Simulation summary

Calculations on Tl3PS4 (Pnma) with LAK yield a conventional cell volume of 949.8 Å³, a number of formula units Z of 4 and a volume per atom of 29.68 Å³.

With DFT-LDA, we obtain for Ir2Pd (I4/mmm) a unit cell volume (6 atoms) of 83.62 Å³.

With DFT (PBEsol), we obtain for Pb5S3SeTe (R3m) a volume of the conventional unit cell (hexagonal axes) of 829.2 Å³, a number of formula units Z of 3 and a volume per atom of 27.64 Å³.

Calculations on Tm2Mn3Rh9As7 (P-6) with DFT (PBE) yield a cell volume of 334.3 Å³ and a number of atoms in the cell of 21.

With DFT (PBEsol), we obtain for Hf5TlB8Bi (P3m1) a conventional cell volume of 192.2 Å³ and a number of atoms in the cell of 15.

Calculations on VOs3Rh2 (P-62m) with r2SCAN meta-GGA yield a cell volume of 82.32 Å³ and a number of atoms in the cell of 6.

Calculations on Cu3Te2 (P-3m1) with PET-OMAD-S (machine-learned potential) yield a unit cell volume of 95.00 Å³ and a number of atoms in the cell of 5.

With DFT (PBEsol), we obtain for NaBGeO4 (I-4) a unit cell volume of 161.0 Å³ and a number of atoms in the cell of 14.

With r2SCAN+rVV10, we obtain for CsSnI3 (Cmcm) a volume of the unit cell of 872.4 Å³ and a number of atoms in the cell of 20.

With r2SCAN+rVV10, we obtain for ScPdGe (P-62m) a unit cell volume of 152.3 Å³ and a number of formula units Z of 3.

With r2SCAN meta-GGA, we obtain for Ta2C (P-3m1) a unit-cell volume (12 atoms) of 166.6 Å³.

Calculations on BeAl2O4 (Pnma) with HSE06+D3 yield a unit-cell volume of 222.0 Å³ and a number of atoms in the cell of 28.

Calculations on Rh2CoAl4 (P4/mmm) with r2SCAN-L yield a volume of the unit cell of 99.02 Å³ and a number of formula units Z of 1.

With r2SCAN+rVV10, we obtain for YHBrI (P63mc) a unit cell volume of 194.4 Å³ and a number of formula units Z of 2.

With r2SCAN meta-GGA, we obtain for SrGeOS2 (P2_12_12_1) a volume of the unit cell of 463.8 Å³ and a number of formula units Z of 4.

Calculations on CsSmMgTe3 (Cmcm) with DFT (PBE) yield a volume of the conventional unit cell of 962.2 Å³ and a number of formula units Z of 4.

With PBE+U, we obtain for In2Al2V2O9 (Pbam) a unit-cell volume (30 atoms) of 364.2 Å³ and a volume per atom of 12.14 Å³.

Calculations on Sc2Be3C3 (P3m1) with r2SCAN meta-GGA yield a cell volume of 76.64 Å³, a number of formula units Z of 1 and a volume per atom of 9.580 Å³.

Calculations on NaAg2As2 (I4/mmm) with r2SCAN meta-GGA yield a cell volume of 211.1 Å³, a number of formula units Z of 2 and a volume per atom of 21.11 Å³.

Calculations on NaMgBO3 (C2/c) with r2SCAN meta-GGA yield a unit cell volume of 237.4 Å³ and a number of atoms in the cell of 24.

Calculations on NbNi2In (P4/mmm) with DFT (PBEsol) yield a volume of the conventional unit cell of 59.12 Å³ and a number of formula units Z of 1.

With HSE06 hybrid DFT, we obtain for zinc-blende BeS (F-43m) a volume of the conventional unit cell (8 atoms) of 114.4 Å³ and a volume per atom of 14.30 Å³.

Calculations on spinel-type K2Hg(CN)4 with r2SCAN meta-GGA yield a unit cell volume of 2108 Å³, a number of formula units Z of 8 and a volume per atom of 23.95 Å³.

With r2SCAN+rVV10, we obtain for Y5AuSe4 (I4/m) a cell volume V of 484.2 Å³, a number of atoms in the cell of 20 and a volume per atom of 24.21 Å³.

With DFT-LDA, we obtain for Li8O2BrCl3 (Amm2) a unit cell volume of 356.1 Å³ and a number of formula units Z of 2.

Calculations on NbAuAl (P6_3/mmc) with DFT (PBEsol) yield a unit cell volume (Z = 2) of 98.56 Å³ and a volume per atom of 16.43 Å³.

Calculations on Al3PAs2 (I-4m2) with DFT (PBEsol) yield a volume of the conventional unit cell of 264.9 Å³ and a number of atoms in the cell of 12.

With vdW-DF-cx, we obtain for Sr2Hg4CdIn (R-3m) a unit-cell volume (hexagonal axes, 24 atoms) of 594.8 Å³.

Calculations on TiV2O7 (Pa-3) with DFT (PBEsol) yield a unit cell volume of 632.0 Å³ and a number of atoms in the cell of 40.

With HSE06+D3, we obtain for CF2OS (P2_1/c) a unit cell volume (20 atoms) of 328.4 Å³.

With DFT (PBEsol), we obtain for ZnCd3Te2Se2 (Cmm2) a unit cell volume of 466.8 Å³ and a number of formula units Z of 2.

Calculations on MgVAsO6 (Cm) with r2SCAN meta-GGA yield a unit cell volume (18 atoms) of 218.9 Å³.